| compound | symmetry | functional | result |
|---|---|---|---|
| MoNb4V | P-3m1 | MACE-MPA-0 (machine-learned potential) | volume of the conventional unit cell (6 atoms) 102.4 Å³ |
| Hf4S5Se2Te | Cm | DFT (PBEsol) | volume of the conventional unit cell (24 atoms) 570.0 Å³ |
| Ge4SeS3 | Pm-3m | DFT (PBE) | volume of the conventional unit cell 166.1 Å³; number of formula units Z 1 |
| CSiSn6 | P3m1 | MS0 | volume of the conventional unit cell (Z = 1) 224.8 Å³; volume per atom 28.10 Å³ |
| olivine-type Lu2S4Zn | - | r2SCAN meta-GGA | volume of the conventional unit cell 635.0 Å³; number of formula units Z 4; volume per atom 22.68 Å³ |
| BaO3Sr2 | Immm | MS0 | volume of the conventional unit cell 236.1 Å³; number of formula units Z 2 |
| rock-salt LaTe | - | DFT (PBEsol) | volume of the conventional unit cell (Z = 4) 261.0 Å³ |
| AlBaSnZn2 | I4mm | optPBE-vdW | volume of the conventional unit cell 250.0 Å³; number of atoms in the cell 10 |
| Al3MgSb3Te3Zn2 | Pmn21 | r2SCAN meta-GGA | volume of the conventional unit cell (Z = 2) 716.6 Å³ |
| As2Pd7Sb | I4/mmm | r2SCAN meta-GGA | volume of the conventional unit cell (Z = 2) 331.2 Å³; volume per atom 16.56 Å³ |
| Sc4GaC2Sb | P-6m2 | r2SCAN meta-GGA | volume of the conventional unit cell (Z = 1) 140.7 Å³; volume per atom 17.58 Å³ |
| CCrV | P4/nmm | r2SCAN meta-GGA | volume of the conventional unit cell (Z = 2) 62.04 Å³; volume per atom 10.34 Å³ |
| CInTaW | P-6m2 | r2SCAN meta-GGA | volume of the conventional unit cell 120.9 Å³; number of atoms in the cell 8 |
| Li2MnS2 | P-3m1 | r2SCAN meta-GGA | volume of the conventional unit cell 80.35 Å³; number of formula units Z 1; volume per atom 16.07 Å³ |
| Co4Ti5W | P4/mmm | EAM (force field) | volume of the conventional unit cell (Z = 1) 147.8 Å³ |
| HfN4Ti3V8 | I4mm | DFT (PBEsol) | volume of the conventional unit cell 374.4 Å³; number of formula units Z 2 |
| GaGe3Hf2 | Amm2 | r2SCAN meta-GGA | volume of the conventional unit cell (Z = 2) 211.6 Å³; volume per atom 17.63 Å³ |
| O3SrTi | Amm2 | DFT (PBEsol) | volume of the conventional unit cell (Z = 2) 118.2 Å³ |
| ordered Si2.5Ge0.5C2 | R3m | DFT-LDA | volume of the conventional unit cell (hexagonal axes, 30 atoms) 361.1 Å³ |
| α-Ti | P63/mmc | DFT (PBE) | volume of the conventional unit cell 34.62 Å³; number of atoms in the cell 2; volume per atom 17.31 Å³ |
| tetragonal F4LiLu | - | r2SCAN meta-GGA | volume of the conventional unit cell 276.5 Å³; number of formula units Z 4 |
| Zn3NiTe5 | P21 | r2SCAN+rVV10 | volume of the conventional unit cell (72 atoms) 1902 Å³ |
| CdCu4O8Zn | I-4 | r2SCAN meta-GGA | volume of the conventional unit cell 283.4 Å³; number of atoms in the cell 28; volume per atom 10.12 Å³ |
| CuO6V2Zn | P1 | r2SCAN+U | volume of the conventional unit cell 99.10 Å³; number of atoms in the cell 10 |